First-principles data

| formula | space group | case | method | remark | result |
|---|---|---|---|---|---|
| GaCu$_3$Ti$_2$ | #123 | - | DFT-PBEsol | - | spin polarisation near the Fermi level -6.73 %; shear modulus (Hill average) 27.55 GPa; Young's modulus (Hill average) 77.30 GPa; elastic constant C11 136.8 GPa; elastic constant C12 123.1 GPa; elastic constant C13 134.5 GPa |
| La$_4$Sr | #139 | Eu$_{\mathrm{Sr}}$ defect, 1 in 5 | HSEsol | - | spin polarisation near the Fermi level 13.69 %; net spin moment of the cell 5.269 μB; largest spin moment on one atom 7.272 μB |
| ZrTi$_2$PbO$_6$ | #225 | at 8 GPa | optB86b-vdW | - | spin polarisation near the Fermi level 42.62 % |
| Ga$_5$Mn$_2$ | #127 | (100) facet, 4.3 Å film | DFT-HSE06 | doubtful | spin polarisation near the Fermi level -13.90 % |
| CeRh2Ge2 (100) surface | I4/mmm | 4.1 Å film | DFT (LDA) | doubtful | spin polarisation near the Fermi level 55.69 %; largest spin moment on one atom 0.409 μB |
| Nb3MnFe2 | P4/mmm | - | AM05 | - | spin polarisation near the Fermi level 50.26 % |